Computed values

Formula  Space group  Method  Remark  Result
PaTl<sub>2</sub>NaBr<sub>8</sub>  P2/m  r²SCAN + spin-orbit coupling  -  hole-band spin splitting 0.00 meV; k-linear spin-splitting coefficient of the valence band 0.00 eV Å; SOC-induced conduction-band spin splitting 0.00 meV; spin-splitting strength α in the conduction band 0.00 eV Å
WMgCd<sub>2</sub>O<sub>6</sub>  P2<sub>1</sub>/c  HSE  -  optical transition energy (median) 7.565 eV
Al<sub>3</sub>Ga<sub>2</sub>InP<sub>6</sub>  P-4m2  GGA-PBEsol  -  lowest optical-branch frequency at the BZ center (negative for an imaginary mode) 59.37 cm-1; mean electronic dielectric constant ε<sub>∞</sub> 9.519; isotropic average of the lattice thermal conductivity tensor at room temperature 28.29 W/(m·K); phonon thermal conductivity perpendicular to the c-axis at room temperature 33.32 W/(m·K); c-axis phonon thermal conductivity κ<sub>ph</sub> at room temperature 18.23 W/(m·K); isotopically pure lattice thermal conductivity κ<sub>pure</sub> at room temperature, averaged over x, y and z 28.64 W/(m·K)
Fr2LiLuCl6  Fm-3m  r²SCAN+rVV10  -  energy offset between the first and second valence bands 0.00 eV
Y9Mg4Ir  P63/mmc  r²SCAN  -  total spin moment M<sub>spin</sub> with spin–orbit coupling (SOC) 1.03 μB per formula unit
Fe<sub>4</sub>AsP  Imma  GGA-PBEsol  not the ground state  near-Fermi-level density of states (DOS, window half-width ≈ 0.4 eV) 1.017 states/eV per atom; spin polarization around the Fermi energy -46.59 %; maximum phonon frequency at Γ (simulation cell) 444.5 cm-1; maximum local spin moment 1.847 μB
ZnCuP<sub>4</sub>O<sub>12</sub>  C2/c  r²SCAN  -  formation enthalpy -2.09 eV/atom
V/InAlAs<sub>2</sub>(110)  -  r²SCAN with HSE06 band edges  this method failed a lab check: a barrier's change between two contacts on one III–V crystal; this method failed a lab check: a barrier's change between two nitrides or other such compounds on Si or Ge  n-type Schottky barrier 0.34 eV; p-type Schottky barrier 1.02 eV